According to PBEsol, Hf₅C₄As (space group Immm) has a formation energy from the elements of -0.85 eV/atom. At the r2SCAN+U level, PuAg₃Cl₂F₆ (space group C2/m) shows a distance between the nearest plutonium and fluorine atoms of 2.07 Å, a distance between the nearest silver and chlorine atoms of 2.46 Å and a distance between the nearest silver and fluorine atoms of 2.51 Å. At the HSE06 level, Al₂Rh₃Fe (space group P4/mmm) shows a mean atomic volume of 13.2 Å^3/atom. According to r2SCAN, IrYSb (space group Pnma) (remark: metallic, and in good metals electrons carry most of the heat) has a ratio of bulk modulus to shear modulus of 2.60, a longitudinal speed of sound of 4.42 km s⁻¹, a transverse sound velocity of 2.23 km s⁻¹, a vm of 2.50 km s⁻¹, a Debye temperature of 269 K and a minimum phonon thermal conductivity of 0.64 W/mK. According to r2SCAN, In₈V₇O₃₂N (space group Cmm2) has a net magnetic moment μ of 0.00 μB/atom. At the r2SCAN level, Ta3O2 (space group Aem2) shows a bare plasma frequency ωpl of 0.90 eV, a root-mean-square Fermi velocity of 3.11 ×10⁵ m/s, an electrical resistivity times electron MFP of 190 ×10⁻¹⁶ Ω m², a minimum unscreened plasma frequency of 0.81 eV, a maximum plasma frequency of 1.02 eV and a ρ × λ (best axis) of 149 ×10⁻¹⁶ Ω m². At the r2SCAN with HSE06 band edges level, a nitrogen-on-oxygen substitution (N_{O}) in Ba₃BO₃P (space group P6₃/mmc) (remark: further charges may be stable) shows a number of unpaired electrons per defect of charge 0 of 1 and a number of unpaired electrons per defect of charge -1 of 0.00. According to r2SCAN, UCu₄O₅ (space group I4/m) has a calculated energy gap of 0.50 eV. According to r2SCAN+D3(BJ), PtCsH₂ (space group Cmcm) has a mean atomic volume of 21.6 Å^3/atom. At the PBEsol level, Zn₆CdMgO₈ (space group Pm) shows a calculated largest energy gap near the Fermi level of 0.679 eV and a calculated E_gap (HOMO-LUMO) of 0.679 eV. At the r2SCAN level, HfRu on GaSb(001) shows an interface energy per unit area of 1.28 J m⁻². According to WC, Ga₃Co₂Mn (space group P4/mmm) has a density of states within about 0.2 eV of the Fermi energy of 0.433 states/eV per atom, a spin polarization around the Fermi energy of -5.78 %, a max. atomic spin moment ms of 2.268 Bohr magnetons, a magnetocrystalline anisotropy K per atom (K > 0 for an easy axis) of 0.079 meV atom⁻¹, a volumetric magnetocrystalline anisotropy Kmc (positive for easy axis, negative for easy plane) of 1.045 MJ/m³ and an orbital moment of the most magnetic element of 0.040 Bohr magnetons. According to r2SCAN+rVV10, Cs4SnGe3Br12 (space group Im-3m) has a mean atomic volume of 34.5 Å^3/atom. At the r2SCAN level, the (111̄) face of Nb₂ThC₂ (space group C2/c) shows a work function of 2.57 eV. At the PBEsol level, Ba₃Ge₄ (space group Immm) (under an applied pressure of 4.5 GPa) shows a density of states within about 0.2 eV of the Fermi energy of 0.517 states/eV per atom. According to r2SCAN, the 119Sn Mössbauer effect in SnNiTeO₆ (space group P3̄1c) has a δIS (Sn, rel. to CaSnO₃ or SnO₂) of 0.05 mm/s, a quadrupole splitting ΔEQ of Sn of 0.05 mm/s, a main component Vzz of the EFG tensor at Sn of -0.60 ×10²¹ V/m² and a Sn-site field-gradient asymmetry parameter of 0.00.